{"compound": "KBa3Hf2Nb2O12", "space_group": "P4/mmm", "method": "r2SCAN+rVV10", "computed E_g [eV]": 0.00}